According to r2SCAN+U, Mn2NaO4 (Imma) has a unit cell volume (Z = 4) of 312.8 Å³.
According to PBEsol, TaAlO4 (P-4m2) has a unit cell volume of 58.57 Å³ and a number of formula units Z of 1.
At the PBE level, Ag (Fm-3m) shows a unit cell volume of 71.37 Å³ and a number of atoms in the cell of 4.
At the PET-OMAD-S (machine-learned potential) level, SnSi3S8 (P-4) shows a unit cell volume of 278.4 Å³ and a number of atoms in the cell of 12.
According to r²SCAN, DyBiOS2 (P4/nmm) has a unit cell volume (10 atoms) of 214.8 Å³.
At the r2SCAN0 level, Zn2HgCdTe4 (I-4) shows a unit cell volume of 501.8 Å³, a number of formula units Z of 2 and a volume per atom of 31.36 Å³.
At the r2SCAN+rVV10 level, ZrLaF7 (P21/m) shows a unit cell volume (18 atoms) of 231.7 Å³.
According to HSE06, Zr3Te2Se (R32) has a unit cell volume (hexagonal axes, 18 atoms) of 404.0 Å³.
According to WC, rock-salt GaP (Fm-3m) has a unit cell volume (Z = 4) of 132.6 Å³.
According to r²SCAN, Pb2Pa2S7 (Imm2) has a unit cell volume (22 atoms) of 510.4 Å³.
At the r2SCAN+rVV10 level, Hf2N2S (P-3m1) shows a unit cell volume of 70.60 Å³, a number of atoms in the cell of 5 and a volume per atom of 14.12 Å³.
According to PBEsol, Ti3Hf (Imm2) has a unit cell volume of 143.4 Å³ and a number of atoms in the cell of 8.